DFT results

Compound  Symmetry  measured  Method  Result
SrYMg2  P4/mmm  -  r²SCAN  magnetic polarization J 0.026 T; spin polarization at EF -12 %
Co3NiAs4  Pm  -  r²SCAN  magnetic polarization J 0.21 T; spin polarization at EF 8 %
L21 Co2MnSi  -  saturation magnetisation 1.27 T (full Heusler)  r²SCAN  magnetic polarization J 1.34 T; spin polarization at EF 100 %
Na2AmIO6  R-3  -  r²SCAN  magnetic polarization J 0.52 T
VWFe4  P-3m1  -  r²SCAN  magnetic polarization J 1.11 T; spin polarization at EF -30 %
MnTiV4O12  C2  -  r2SCAN+U  magnetic polarization J 0.33 T
V5Cr6Al  Immm  -  r²SCAN  magnetic polarization J 0.51 T; spin polarization at EF -63 %
Mn6Co5Ir  Immm  -  r²SCAN  magnetic polarization J 1.98 T; spin polarization at EF 82 %